{"compound": "Sc6SiTe4S", "space_group": "C2/m", "method": "r2SCAN", "mean distance from the Si site to its 6 nearest neighbours [Å]": 2.629}